* LaHfNbO₅ [#13]: r²SCAN magnetic moment 0.00 μB/formula unit
* BaGd₂O₄ [#62]: r²SCAN magnetic moment 0.00 μB/formula unit
* YbRh₂Si₂ [#139]: r²SCAN magnetic moment 0.24 μB/formula unit
* Zr₅Al₃N [#193]: GGA-PBEsol magnetic moment 0.00 μB/formula unit
* CoAlGe [#129]: rVV10+SOC magnetic moment 0.45 μB/formula unit
* Cu₂CdSiS₄ [#121]: r²SCAN magnetic moment 0.00 μB/formula unit
* Hf₃O₃N₂ [#63]: r2SCAN+rVV10 magnetic moment 0.00 μB/formula unit
* Ca₅CAs₂ [#166]: r²SCAN magnetic moment 0.00 μB/formula unit
* La2GaN3 [C2/c]: HSE06 magnetic moment 0.00 μB/formula unit
* LaCu₄P₃ [#129]: r²SCAN magnetic moment 0.00 μB/formula unit
* Ag₃F₈ [#14]: r²SCAN magnetic moment 0.00 μB/formula unit
* Pt3Co4Ni [Pm]: r²SCAN (remark: another spin order may be lower) magnetic moment 9.61 μB/formula unit